{"formula": "C₅H₄Cl₂Cu₃N₃", "sg": "No. 11", "xc": "r2SCAN + spin-orbit coupling", "remark": "The undoped crystal's own electrons and holes change the coefficient by 10 μV/K or more up to 10¹⁸ per cm³ at 600 K and up to 10²⁰ at 900 K, and the second set's often at heavier doping and lower temperature too. Those values, of which some even have their sign reversed, hang on the gap, and on giving electrons and holes the same relaxation time. r2SCAN usually makes a gap too narrow. HSE06 gives these bands a gap of 2.11 eV; The holes are so heavy that they may hop rather than move in bands, which the calculation assumes", "undoped Seebeck coefficient (600 K) [μV/K]": -606, "undoped Seebeck coefficient (900 K) [μV/K]": -445}
{"formula": "Zr₂FeIr", "sg": "No. 225", "xc": "r²SCAN", "shear modulus [GPa]": 61.3, "Young's modulus [GPa]": 164, "Poisson ratio": 0.34, "density [g/cm³]": 10.4, "hydrostatic bulk modulus [GPa]": 168, "universal anisotropy index": 0.09}
{"formula": "α-quartz SiO2", "sg": "P3221", "case": "C on Si's site next to Hf on Si's site", "xc": "HSE", "remark": "C_Si–Hf_Si(-2) can rearrange into a lower defect; C_Si–Hf_Si(-2) has rearranged away from the named sites; the host may rearrange around C_Si–Hf_Si(-2); C_Si–Hf_Si can rearrange into a lower defect; some electrons of C_Si(-2) may be the host's own; the host may rearrange around C_Si(-2)", "binding energy (positive if they attract) (Fermi level at the conduction band's bottom) [eV]": 2.41}
{"formula": "Sr2Zn2In", "sg": "C2/c", "xc": "r²SCAN", "unscreened plasma energy of free electrons [eV]": 2.73, "least unscreened plasma energy over polarisations [eV]": 2.48, "lowest plasmon [eV]": 10.39, "plasmonic quality −ε1/ε2 at 633 nm": 0.85, "sunlight absorbed by an opaque piece [%]": 36, "daylight through a 10 nm film [%]": 35}